Computed values

1. Ga8Te7Se5 in P1, #1: evGW0 from r²SCAN smallest direct gap from eigenvalue self-consistent GW0 2.46 eV